DFT results

Formula  Symmetry  Functional  Elastic stiffness constant C24 [GPa]  Elastic stiffness constant C25 [GPa]  Elastic stiffness constant C26 [GPa]  Elastic stiffness constant C34 [GPa]  Elastic stiffness constant C35 [GPa]  Elastic stiffness constant C36 [GPa]
C20H16N2O8  P-1  r²SCAN+rVV10  0.1  -2.1  -3.9  1.2  6.2  0.2